formula, method, areal energy density of the interface [J/m²]
interface between YB₁₂ and 6H-SiC (0001), r²SCAN, 1.54
interface between Sr and AlGaSb₂ (001), r²SCAN, -2.48